First-principles data

At the r²SCAN level, batisite (BaNa2O14Si4Ti2) (No. 46) shows a mean electronic permittivity of 3.09.
At the r²SCAN level, barium titanium molybdenum oxide (Ba3TiMoO8) (No. 160) shows a mean electronic permittivity of 3.65.
According to r²SCAN+rVV10 and r²SCAN, AsCuGa2Te2 (No. 119) has a mean electronic permittivity of 12.34.